zircon-type CaCrO4
functional: PBEsol
cell volume V (24 atoms): 324.8 Å³